DFT results

crystal; symmetry; functional; result
C2H10F4MoN2O2; P-1; r2SCAN+U+rVV10; "N 2p electron count per atom (filled states) 4.0; normalized first moment of the occupied N 2p projected density of states about the VBM -5.98 eV; H 1s electron count per atom (filled states) 0.5; normalized first moment of the occupied H 1s projected density of states about the VBM -5.07 eV; Mo 4d electron count per atom (filled states) 3.2; normalized first moment of the occupied Mo 4d projected density of states about the VBM -3.52 eV"
C22H24Cl2N2O4; P-1; r2SCAN+rVV10; "C 2p electron count per atom (filled states) 2.7; normalized first moment of the occupied C 2p projected density of states about the VBM -5.67 eV; H 1s electron count per atom (filled states) 0.6; normalized first moment of the occupied H 1s projected density of states about the VBM -5.98 eV; O 2p electron count per atom (filled states) 4.6; normalized first moment of the occupied O 2p projected density of states about the VBM -3.66 eV"
Y3PdAu2In3; P-62m, hexagonal; r2SCAN; "Y 4d electron count per atom (filled states) 2.1; barycentre of the filled part of the Y 4d band referenced to the Fermi energy -2.41 eV; Pd 4d electron count per atom (filled states) 9.3; barycentre of the filled part of the Pd 4d band referenced to the Fermi energy -3.35 eV; Au 5d electron count per atom (filled states) 9.5; barycentre of the filled part of the Au 5d band referenced to the Fermi energy -5.16 eV"
Y2Au2Al3; C2/m, monoclinic; r2SCAN; "Y 4d electron count per atom (filled states) 2.1; barycentre of the filled part of the Y 4d band referenced to the Fermi energy -2.23 eV; Au 5d electron count per atom (filled states) 9.5; barycentre of the filled part of the Au 5d band referenced to the Fermi energy -5.56 eV; Al 3p electron count per atom (filled states) 2.4; barycentre of the filled part of the Al 3p band referenced to the Fermi energy -3.11 eV"
Hf2CrCo3; R-3m; r2SCAN; "Hf 5d electron count per atom (filled states) 3.2; barycentre of the filled part of the Hf 5d band referenced to the Fermi energy -2.37 eV; Cr 3d electron count per atom (filled states) 5.2; barycentre of the filled part of the Cr 3d band referenced to the Fermi energy -1.72 eV; Co 3d electron count per atom (filled states) 7.8; barycentre of the filled part of the Co 3d band referenced to the Fermi energy -2.34 eV"
Ta6SnSb; Pm-3; r2SCAN; "Ta 5d electron count per atom (filled states) 4.1; barycentre of the filled part of the Ta 5d band referenced to the Fermi energy -1.94 eV; Sn 5s electron count per atom (filled states) 1.2; barycentre of the filled part of the Sn 5s band referenced to the Fermi energy -8.71 eV; Sn 5p electron count per atom (filled states) 3.0; barycentre of the filled part of the Sn 5p band referenced to the Fermi energy -3.59 eV"
YIrP; P63/mmc, hexagonal; r2SCAN; "Y 4d electron count per atom (filled states) 2.0; barycentre of the filled part of the Y 4d band referenced to the Fermi energy -2.87 eV; Ir 5d electron count per atom (filled states) 8.1; barycentre of the filled part of the Ir 5d band referenced to the Fermi energy -3.15 eV; P 3p electron count per atom (filled states) 3.7; barycentre of the filled part of the P 3p band referenced to the Fermi energy -4.54 eV"
RbPaNb2O8; P-3m1, trigonal; r2SCAN; "Rb 4p electron count per atom (filled states) 6.0; normalized first moment of the occupied Rb 4p projected density of states about the VBM -8.22 eV; Pa 6d electron count per atom (filled states) 1.6; normalized first moment of the occupied Pa 6d projected density of states about the VBM -2.82 eV; Pa 5f electron count per atom (filled states) 1.4; normalized first moment of the occupied Pa 5f projected density of states about the VBM -1.77 eV"